We ran r2SCAN on Cu3Mg2SbO6 [R-3c] and found that its E_above_hull is 0.0 meV per atom, its cohesive energy is 4.59 eV atom⁻¹, its ρ is 5.34 g/cm³ and its formation enthalpy with spin-orbit coupling is -1.696 eV atom⁻¹.
We ran r2SCAN on YZr2InN [P4/mmm] and found that its ε$_2$ at 0.5 eV excluding the intraband (Drude) term is 26, its ε$_2$ at 0.75 eV excluding the intraband (Drude) term is 20, its ε$_2$ at 1 eV excluding the intraband (Drude) term is 19, its ε$_2$ at 1.25 eV excluding the intraband (Drude) term is 18, its ε$_2$ at 1.5 eV excluding the intraband (Drude) term is 16 and its ε$_2$ at 2 eV excluding the intraband (Drude) term is 21.